DFT results

## Ba4Bi2Te (I-42d), (321) facet
r2SCAN+rVV10 results
γ_surf: 0.62 J m⁻²

## NbRuAs (F-43m)
r2SCAN meta-GGA results
nearest-neighbour bond length d(Nb–Ru): 2.57 Å
nearest-neighbour bond length d(Ru–As): 2.57 Å

## Sr4P2BrCl (P2/m)
r2SCAN+rVV10 results
conduction-band effective mass at 8° from the normal to the (001) plane: 0.46 m₀
electron mass transverse to that direction: 0.47 m₀

## Ca2(Se2O5)(SeO3) (P-1), chlorine atom occupying an oxygen lattice site (Cl_O), Wyckoff 2i, at 0.25 0.07 0.96 in direct coordinates
r2SCAN with HSE06 band edges results
zero-phonon line for electron capture in charge state +1: 2.57 eV
dFC (electron capture, initial charge state +1): 1.84 eV
average vibrational quantum for electron capture by a centre of charge +1: 39 meV
lower bound on the Huang–Rhys factor S for electron capture in charge state +1: 46.9
classical CC-diagram barrier to nonradiative electron trapping by a defect of charge +1: 0.07 eV

## NaGeWO5 (C2/c)
r2SCAN+U shifted to the HSE06 gap results
theoretical energy difference ΔE (absorption onset minus band gap): 0.48 eV
direct absorption edge (α = 10 μm⁻¹): 1.68 eV
direct optical absorption coefficient α at λ = 589 nm: 4.2 per μm
ideal solar cell efficiency η (thickness L = 0.5 μm, direct absorption): 18.6 %

## Tl3Bi2SbSe6 (C2/m)
r2SCAN+rVV10 results
Vzz at the Bi nucleus: -0.32 ×10²¹ V/m²
Bi quadrupolar asymmetry parameter ηQ: 0.13
modulus of the bismuth nuclear quadrupole coupling e²Qq/h: 3.25 MHz
max. NQR freq. (Bi): 0.541 MHz
Vzz at the Sb nucleus: -0.37 ×10²¹ V/m²
Sb quadrupolar asymmetry parameter ηQ: 0.75

## BaZr4N6 (Cmcm)
HSE06 hybrid DFT results
theoretical bandgap energy: 1.26 eV

## NaGaBr3 (C2/m)
r2SCAN meta-GGA results
remark: doubtful
direction-averaged hole mass mh (harmonic mean): 1.990 m₀

## Y3Se2S (P-3m1)
r2SCAN meta-GGA results
Y 4d partial density of states at the Fermi level per eV per Y atom: 0.84
Se 4p partial density of states at the Fermi level per eV per Se atom: 0.083
S 3p partial density of states at the Fermi level per eV per S atom: 0.070

## Mg6Ni16As7 (Fm-3m)
r2SCAN meta-GGA results
interband contribution to ε2 at 0.5 eV: 101
interband contribution to ε2 at 0.75 eV: 47
interband contribution to ε2 at 1 eV: 32
interband contribution to ε2 at 1.25 eV: 24
interband contribution to ε2 at 1.5 eV: 16
interband contribution to ε2 at 2 eV: 16

## Zn(OH)F (Pnma), p-type carriers
r2SCAN + SOC results
maximum power factor per unit relaxation time (PF/τ) at 300 K: 15 ×10¹⁰ W/(m K² s)
maximum power factor per unit relaxation time (PF/τ) at 600 K: 30 ×10¹⁰ W/(m K² s)
maximum power factor per unit relaxation time (PF/τ) at 900 K: 40 ×10¹⁰ W/(m K² s)

## HfTiCN (P2/m)
HISS results
DOS within ~0.2 eV of EF: 0.221 states/eV per atom

## Eu2BrClF2 (P4mm)
r2SCAN meta-GGA results
theoretical bandgap energy: 1.15 eV

## HfFeGe (P-62m)
r2SCAN meta-GGA results
mass density: 10.91 g/cm³
energy above the convex hull of competing phases: 21 meV atom⁻¹
energy of cohesion: 5.51 eV atom⁻¹

## La2SiO4Se (Pbcm), (100) surface, ending in Se over La, from the bulk band edges
HSE06 hybrid DFT results
E_vac − E_CBM: 2.24 eV

## K3Na2SnP3 (Cmce), phosphorus vacancy (V_P), 16g site at (0.16, 0.22, 0.6), under growth conditions most favorable to the defect
r2SCAN+rVV10 with HSE06 band edges results
remark: further charges may be stable
defect formation energy at mid-gap: 0.51 eV